Calculated properties

LaRhIrGa2 (space group P4/nmm)
functional: r²SCAN
energy above hull: 0.0 meV/atom
cohesive energy: 5.30 eV/atom
states at Fermi level: 0.44 per eV per atom
unenhanced Sommerfeld coefficient: 5.25 mJ/(mol K²)
density: 10.09 g/cm³
formation energy with spin-orbit coupling: -0.857 eV/atom